Compound; Symmetry; System; Method; Calculated band gap [eV]
Nb₃Ru; Cmcm; under biaxial strain of +3% in the (001) plane, other dimensions fixed; r2SCAN+rVV10; 0.00